Computed values

Formula, Symmetry, System, Functional, Remark, Result, measured
MgAu6Ge, I4/mmm, -, r2SCAN meta-GGA, -, partial DOS of Au 5d states at E_F per eV and Au atom 0.083; partial DOS of Ge 4s states at E_F per eV and Ge atom 0.056; partial DOS of Ge 4p states at E_F per eV and Ge atom 0.47, -
Mg4Au2Zn, R-3m, -, r2SCAN meta-GGA, -, shear modulus 27.9 GPa; Young's modulus 73.7 GPa; Poisson's ratio 0.32; density 6.96 g/cm³; incompressibility K 69.1 GPa; A^U 1.3, -
La3GdCu2O8, P4mm, -, r2SCAN+U, -, energy above the convex hull 7 meV atom⁻¹; density 7.04 g/cm³, -
ZnSeF6, P-1, -, r2SCAN+rVV10, -, average volume per atom 13.9 Å^3/atom, -
YFeNi4, P-6m2, -, r2SCAN meta-GGA, -, V_zz at the Y nucleus 5.68 ×10²¹ V/m²; yttrium electric field gradient (EFG) asymmetry parameter 0.00; V_zz at the Fe nucleus -8.65 ×10²¹ V/m²; iron electric field gradient (EFG) asymmetry parameter 0.00, -
Sr3Au9Ge2, Pnnm, -, r2SCAN meta-GGA, -, V_zz at the Ge nucleus 4.12 ×10²¹ V/m²; germanium electric field gradient (EFG) asymmetry parameter 0.18; magnitude of C_Q(Ge) 19.5 MHz; position of the highest-frequency peak in the germanium NQR spectrum 3.24 MHz, -
orthorhombic MoO3(100)/tetragonal BiOF(001) stack, -, -, r2SCAN+rVV10, -, work of separation (WoS) 0.275 J m-2; shortest film–substrate distance 3.03 Å; interface dipole Δ 0.183 eV, -
CaCu5In, I-4m2, -, r2SCAN meta-GGA, -, ΔE_f -0.08 eV atom⁻¹, -
Cu3RuF8, P21, -, r2SCAN+U, -, N(E_F) 0.31 per eV per atom, -
Sr2Rh2CuGe3, Amm2, -, r2SCAN meta-GGA, -, volume-normalized absorption cross section of a small nanosphere in water (400–700 nm) 21 μm²/μm³; volume-normalized absorption cross section of a small nanosphere in water (700–1350 nm) 5.5 μm²/μm³, -
CsIn5Te8, P2, -, HSE06 hybrid DFT, -, calculated band gap 1.20 eV, -
3R-WS2, R3m, +2.4% biaxial strain in the (0001) plane, r2SCANh, -, calculated band gap 1.29 eV, "unstrained WS2 (3R, R3m): optical gap = 2.07 eV"
zirconium(IV) telluride (ZrTe2), P63mc, -, DFT-LDA, -, average volume per atom 28.4 Å^3/atom, -
VNiRuRh, Pmmm, -, r2SCAN meta-GGA, -, hyperbolic window width 0.00 eV; average interband ε₂ between 800 and 2500 nm 72, -
FeNi9Ge2, P4/mmm, -, r2SCAN meta-GGA, -, ε_2^inter(3 eV) 11; ε_2^inter(5 eV) 7.0, -
TlZrPS5, P-1, -, r2SCAN meta-GGA, -, non-SOC r2SCAN band gap 1.89 eV, -
hexagonal LaSeF(0001)/tetragonal Sr4P2O(101) stack, -, -, r2SCAN+rVV10, -, work of separation (WoS) 1.12 J m-2; shortest film–substrate distance 2.09 Å; interface dipole Δ 0.24 eV, -
amorphous La2Si2O7, -, Gd on La's site, HSE06 hybrid DFT, this method failed its lab check; a learned potential made the glass; the carrier often lies away from the defect, "standard deviation of the thermodynamic transition level ε(0/-1) with respect to the VBM, over sites 0.33 eV", -
C14H20N2NaO2P, Cc, "N and O on each other's sites, charge: 0", r2SCAN+rVV10, -, energy cost of swapping two nearby atoms 1.08 eV, -
"Pm-3m CoGa(110) on P-3m1 La2O3(0001), fit 3", -, -, r2SCAN+rVV10, -, shortest film–substrate distance 1.97 Å; interface dipole Δ 1.30 eV, -
ordered Ta0.5Nb0.5Bi, Pmm2, -, HSE06 hybrid DFT, -, average volume per atom 22.5 Å^3/atom, -
BaCr2As2, I4/mmm, "(101) surface plane, terminated by a half layer of Ba, with Cr beneath", r2SCAN meta-GGA, -, magnetization integrated within the sphere around each topmost Cr atom 3.31 μ_B, -
Pnma NiSi(001) on P21/c La2SiO5(10-1), -, -, r2SCAN+rVV10, this method failed a lab check: work of separation, work of separation (WoS) 1.27 J m-2, -
Y4TeS2, R-3m, -, r2SCAN+rVV10, -, avg. Bader vol. (Y) 21.3 Å3; avg. Bader vol. (Te) 37.4 Å3; avg. Bader vol. (S) 27.6 Å3, -